DFT results

compound, symmetry, theory, result
SnGaCuRhLa, P4/nmm, r2SCAN, energy above the convex hull 15 meV per atom; E_coh per atom 4.56 eV per atom; electronic DOS g(E_F) 0.45 per eV per atom; bare electronic specific heat coefficient γ 5.30 mJ/(mol K²); calculated density 8.05 g cm⁻³; formation energy with SOC -0.684 eV per atom
WVC2, R-3m, PBEsol+DMFT, electronic specific heat coefficient C_el/T 5.700 mJ/(mol K²)
AlPdHf, P-62c, r2SCAN, energy above the convex hull 0.0 meV per atom; E_coh per atom 5.45 eV per atom; electronic DOS g(E_F) 0.41 per eV per atom; bare electronic specific heat coefficient γ 2.91 mJ/(mol K²); calculated density 9.99 g cm⁻³; formation energy with SOC -0.770 eV per atom
TiTaRe3, Fmm2, PBEsol+DMFT, electronic specific heat coefficient C_el/T 7.565 mJ/(mol K²)